Calculated properties

When Nb2FeIr (P4/mmm) is calculated with PBEsol, the C12 is 200.9 GPa, the C13 is 224.4 GPa, the C33 is 277.8 GPa, the C44 is 95.27 GPa, the largest local spin magnetic moment μ_spin is 1.269 μ_B and the orbital magnetic moment μL of the most magnetic species is 0.102 μ_B.